Computed values

HSE06 run on C14H12FNO2 (space group Pc) finished: computed bandgap energy = 3.62 eV